Formula	Method	Current weighted mean free path at 300 K [nm]	Size of the currents spin polarisation [%]
Heusler Ir2MnGa	PBEsol	5.2	0.0